{"compound": "Ti3AsN2", "space_group": "No. 194", "method": "DFT-r2SCAN", "formation energy [eV atom⁻¹]": -1.5}
{"compound": "NbAgIn2", "space_group": "P4/mmm", "system": "Li substituting for Ag, 1 in 8", "method": "PBEsol+DMFT", "largest paramagnetic-state d-shell local moment at long times [μ_B]": 0.106, "largest instantaneous d-electron local moment [μ_B]": 1.776}
{"compound": "LaRh6Ge4", "space_group": "No. 187", "method": "DFT-r2SCAN", "total e–ph coupling constant": 0.25, "percentage of the electron-phonon coupling constant λ from the three lowest branches [%]": 13, "superconducting transition temperature [K]": 0.00, "superconducting critical temperature T_c (anisotropic calculation) [K]": 0.00, "electronic specific heat coefficient γ including electron-phonon enhancement [mJ/(K² mol of formula units)]": 12, "sum of the spin-up and spin-down DOS at the Fermi energy [per eV per atom]": 0.36}
{"compound": "PtSeS", "space_group": "P3m1", "method": "r2SCAN+rVV10", "formation energy [eV atom⁻¹]": -0.4}
{"compound": "Ag2HgSnSe3S", "space_group": "No. 8", "system": "hole carriers", "method": "r2SCAN + spin-orbit coupling", "remark": "The undoped crystal's own electrons and holes change the coefficient by 10 μV/K or more up to 10¹⁸ per cm³ at 300 K, up to 10¹⁹ at 600 K and up to 10²⁰ at 900 K, and the second set's often at heavier doping and lower temperature too. Those values, of which some even have their sign reversed, hang on the gap, and on giving electrons and holes the same relaxation time. r2SCAN usually makes a gap too narrow. HSE06 gives these bands a gap of 0.57 eV", "300 K Seebeck coefficient when doped to 1e+18 carriers per cubic centimeter [μV K⁻¹]": 122, "300 K Seebeck coefficient when doped to 1e+19 carriers per cubic centimeter [μV K⁻¹]": 326, "300 K Seebeck coefficient when doped to 1e+20 carriers per cubic centimeter [μV K⁻¹]": 172, "300 K Seebeck coefficient when doped to 1e+21 carriers per cubic centimeter [μV K⁻¹]": 72}
{"compound": "CaMnSi2O6", "space_group": "No. 148", "method": "DFT (LDA)", "maximum local spin moment [μ_B]": 4.560}
{"compound": "Y2Zr2Rh3", "space_group": "R-3m", "system": "-0.5% biaxial strain in the (0001) plane", "method": "PET-OMat-S (machine-learned potential)", "cell volume per atom [Å^3/atom]": 21}
{"compound": "La3HfAs4", "space_group": "No. 65", "method": "r2SCAN+rVV10", "elastic stiffness C44 [GPa]": 36.0, "elastic stiffness C55 [GPa]": 86.5, "elastic stiffness C66 [GPa]": 37.0}
{"compound": "LiAlSe2 (lithium aluminum diselenide)", "space_group": "No. 43", "method": "DFT-r2SCAN", "cell volume per atom [Å^3/atom]": 23}
{"compound": "Sc7Hf2", "space_group": "P-31m", "method": "DFT-r2SCAN", "calculated fundamental gap including spin–orbit effects [eV]": 0.00}
{"compound": "ScMoAl", "space_group": "Imma", "method": "DFT-r2SCAN", "maximum ρλ over the transport axes [×10⁻¹⁶ Ω m²]": 15.0}
{"compound": "CaV3O(PO4)3", "space_group": "P21", "method": "DFT-HSE06", "max abs(m) in V atomic spheres [μ_B]": 1.59}
{"compound": "MgHgO2", "space_group": "R-3m", "method": "GLLB-SC", "calculated E_g,dir − E_g (GLLB-SC) [eV]": 0.48}
{"compound": "Sr2Zr3O8", "space_group": "No. 12", "method": "DFT-r2SCAN", "ω_max [cm-1]": 673, "highest LO phonon frequency at Γ [cm-1]": 669, "mean phonon frequency [cm-1]": 329, "Debye temperature from the mean phonon frequency [K]": 631, "largest phonon band gap [cm-1]": 0, "ZPE [meV atom⁻¹]": 61.2}
{"compound": "La4HgTe3", "space_group": "No. 65", "method": "r2SCAN+rVV10", "magnetic moment [μ_B/atom]": 0.0}
{"compound": "NaAlGeSe3", "space_group": "P21/m", "method": "r2SCAN+rVV10", "monolayer thickness t (top to bottom atomic plane) [Å]": 9.45, "basal spacing of the crystal [Å]": 10.58, "minimum interlayer atom–atom distance [Å]": 2.94}
{"compound": "BeZnSe2", "space_group": "No. 9", "method": "DFT-r2SCAN", "formation energy [eV atom⁻¹]": -0.9}
{"compound": "SrPtAs2O8", "space_group": "C2/m", "system": "on the lattice of BaPtAs2O8", "method": "TPSSh", "calculated bandgap [eV]": 2.5}
{"compound": "rock-salt yttrium(III) nitride", "space_group": "No. 225", "method": "DFT-r2SCAN", "G [GPa]": 129, "modulus of elasticity [GPa]": 308, "Poisson's ratio ν": 0.20, "calculated density [g cm⁻³]": 5.82, "bulk modulus B [GPa]": 170, "universal anisotropy index (5G_V/G_R + K_V/K_R − 6)": 0.00, "experiment": "density 5.9 g/cm³ (cubic, theoretical density)"}
{"compound": "K2MnSe2", "space_group": "No. 72", "system": "300 K", "method": "r2SCAN+rVV10", "median mean free path of heat-carrying phonons [nm]": 17, "median group velocity of heat-carrying phonons [km s⁻¹]": 1.7, "median lifetime of heat-carrying phonons [ps]": 8.2}
{"compound": "Y6WO12", "space_group": "No. 148", "system": "C on the O site, site (0.04, 0.18, 0.89), multiplicity 18, Wyckoff letter f", "method": "r2SCAN with HSE06 band edges", "remark": "further charges may be stable", "ZPL (h⁺ capture at q = -2) [eV]": 2.36, "relaxation energy E_rel (hole capture, initial charge -2) [eV]": 0.93, "average phonon energy for hole capture in charge state -2 [meV]": 57, "lower bound to the Huang-Rhys S factor for hole capture at a centre in charge state -2": 16.4, "classical activation energy for non-radiative capture of a hole by the defect with charge -2 [eV]": 0.54, "photoluminescence peak energy for radiative recombination of a valence-band hole with the defect in charge state -2 [eV]": 1.42}
{"compound": "CdI2-type zirconium(IV) telluride", "system": "Re on the Zr site, 1 in every 9 substituted", "method": "DFT-HSE06", "remark": "doubtful: it includes the strain energy of another functional's geometry", "ΔE_sub [eV]": 4.1}
{"compound": "HfPtSi", "space_group": "No. 216", "system": "pressurized to 10 GPa", "method": "HSE06+BSE", "n(589 nm) with excitonic effects": 4.349}
{"compound": "NaNp2F8", "space_group": "No. 12", "method": "r2SCAN+U", "g(E_F) [per eV per atom]": 0.79}
{"compound": "K2Tl2P2S6", "space_group": "No. 12", "method": "r2SCAN+rVV10", "distance to the convex hull [meV atom⁻¹]": 47, "cohesive energy [eV atom⁻¹]": 3.44, "calculated density [g cm⁻³]": 3.79, "formation energy E_f calculated with spin–orbit coupling (SOC) [eV atom⁻¹]": -0.740}
{"compound": "NaC2O3N2H3", "space_group": "No. 11", "method": "GW (G0W0@r2SCAN)", "calculated bandgap [eV]": 4.7}
{"compound": "AgIBr5", "space_group": "P-1", "method": "r2SCAN+rVV10", "g(E_F) [per eV per atom]": 0.16}
{"compound": "Ca2ZnBiAs", "space_group": "No. 11", "method": "r2SCAN+rVV10", "electron DOS effective mass [m_e]": 2.0, "N_c at room temperature [cm⁻³]": 7.2e+19, "splitting between the lowest and second-lowest conduction bands [eV]": 0.00, "hole mass [m_e]": 0.14, "valence-band density-of-states effective mass [m_e]": 0.26, "effective DOS N_v (T = 300 K) [cm⁻³]": 3.2e+18}
{"compound": "Ba2SrCaO4", "space_group": "No. 10", "method": "DFT-r2SCAN", "ω_max [cm-1]": 463, "highest LO phonon frequency at Γ [cm-1]": 463, "mean phonon frequency [cm-1]": 198, "Debye temperature from the mean phonon frequency [K]": 381, "largest phonon band gap [cm-1]": 0, "ZPE [meV atom⁻¹]": 36.9}
{"compound": "hexagonal BaAgP (0001)/rhombohedral Bi2Te2Se (0001) interface", "method": "r2SCAN+rVV10 with HSE06 band edges", "valence-band offset (BaAgP minus Bi2Te2Se) [eV]": 1.05, "conduction-band offset (BaAgP minus Bi2Te2Se) [eV]": 1.49}
{"compound": "Ag3Mg2SbO6", "space_group": "No. 151", "method": "DFT-r2SCAN", "strongest infrared line wavenumber [cm-1]": 600, "infrared intensity I_IR of the strongest IR-active phonon [km/mol]": 2183, "total infrared absorption intensity [km/mol]": 6381, "maximum polar-mode LO frequency ω_LO [cm-1]": 727}
{"compound": "Cs3V2Br9", "space_group": "No. 194", "method": "r2SCAN+U+rVV10", "effective DOS N_v (T = 300 K) [cm⁻³]": 2.1e+20, "separation of the two highest valence bands in the VBM spin channel [eV]": 0.00, "magnitude of the VBM offset between spin channels [eV]": 0.46}